Calculated properties

Formula  Symmetry  Functional  Remark  Result
Ba2CoF6  P-1  r2SCAN+U  -  highest phonon frequency 511 cm-1; highest longitudinal phonon frequency at gamma 509 cm-1; mean phonon frequency 209 cm-1; Debye temperature of the mean phonon frequency 402 K; widest phonon gap 0 cm-1; zero point energy 38.9 meV/atom
C8H14O12Sr2  P2_1/c, no. 14  r2SCAN+rVV10  -  highest phonon frequency 3640 cm-1; highest longitudinal phonon frequency at gamma 3640 cm-1; mean phonon frequency 1017 cm-1; Debye temperature of the mean phonon frequency 1952 K; widest phonon gap 1320 cm-1; zero point energy 189.2 meV/atom
CuPt-ordered GaAlAs2  R3m  r2SCAN  -  highest phonon frequency 385 cm-1; highest longitudinal phonon frequency at gamma 385 cm-1; mean phonon frequency 211 cm-1; Debye temperature of the mean phonon frequency 405 K; widest phonon gap 65 cm-1; zero point energy 39.2 meV/atom
perovskite gadolinium scandate  -  r2SCAN  -  highest phonon frequency 664 cm-1; mean phonon frequency 325 cm-1; Debye temperature of the mean phonon frequency 624 K; widest phonon gap 33 cm-1; zero point energy 60.5 meV/atom; isochoric specific heat at 298 K 0.397 J/(g K)
RbI2  I4/mmm, no. 139  r2SCAN+rVV10  -  highest phonon frequency 160 cm-1; mean phonon frequency 62 cm-1; Debye temperature of the mean phonon frequency 119 K; widest phonon gap 43 cm-1; zero point energy 11.6 meV/atom; isochoric specific heat at 298 K 0.218 J/(g K)
VSr2N3  C2/c, no. 15  r2SCAN  -  highest phonon frequency 964 cm-1; highest longitudinal phonon frequency at gamma 964 cm-1; mean phonon frequency 335 cm-1; Debye temperature of the mean phonon frequency 643 K; widest phonon gap 171 cm-1; zero point energy 62.3 meV/atom
AuCsS3  C2/c, no. 15  r2SCAN+rVV10  -  highest phonon frequency 438 cm-1; mean phonon frequency 169 cm-1; Debye temperature of the mean phonon frequency 324 K; widest phonon gap 91 cm-1; zero point energy 31.4 meV/atom; isochoric specific heat at 298 K 0.269 J/(g K)
ZnGaAlTe4  I-4  r2SCAN+rVV10  -  highest phonon frequency 330 cm-1; highest longitudinal phonon frequency at gamma 327 cm-1; mean phonon frequency 144 cm-1; Debye temperature of the mean phonon frequency 277 K; widest phonon gap 52 cm-1; zero point energy 26.8 meV/atom
HgNdCsSe3  Cmcm, no. 63  r2SCAN+rVV10  -  highest phonon frequency 196 cm-1; highest longitudinal phonon frequency at gamma 196 cm-1; mean phonon frequency 102 cm-1; Debye temperature of the mean phonon frequency 195 K; widest phonon gap 0 cm-1; zero point energy 18.9 meV/atom
SnBi4Te7  P-3m1, no. 164  r2SCAN+rVV10  -  highest phonon frequency 145 cm-1; mean phonon frequency 82 cm-1; Debye temperature of the mean phonon frequency 157 K; widest phonon gap 0 cm-1; zero point energy 15.3 meV/atom; isochoric specific heat at 298 K 0.160 J/(g K)
Cr4InAuS8  F-43m, no. 216  r2SCAN  may be too low, without LO-TO splitting  highest phonon frequency 390 cm-1
Ga2Mg2Se4S  P-3m1, no. 164  r2SCAN+rVV10  -  highest phonon frequency 354 cm-1; highest longitudinal phonon frequency at gamma 354 cm-1; mean phonon frequency 179 cm-1; Debye temperature of the mean phonon frequency 343 K; widest phonon gap 0 cm-1; zero point energy 33.3 meV/atom
FeAsP  Pmn21  r2SCAN  -  highest phonon frequency 486 cm-1; highest longitudinal phonon frequency at gamma 486 cm-1; mean phonon frequency 281 cm-1; Debye temperature of the mean phonon frequency 540 K; widest phonon gap 0 cm-1; zero point energy 52.3 meV/atom
Fe2Se3  C2/m  r2SCAN  may be too low, without LO-TO splitting  highest phonon frequency 235 cm-1
RuTi3O8  Immm, no. 71  r2SCAN  has imaginary modes; may be too low, without LO-TO splitting  highest phonon frequency 808 cm-1
C2H6O  Pc  r2SCAN+rVV10  -  highest phonon frequency 3333 cm-1; highest longitudinal phonon frequency at gamma 3333 cm-1; mean phonon frequency 1329 cm-1; Debye temperature of the mean phonon frequency 2550 K; widest phonon gap 1460 cm-1; zero point energy 247.2 meV/atom